r2SCAN predicts that La₆CrGe₂S₁₄ in P1, #1 has a net magnetic moment μ of 0.0 μB per atom.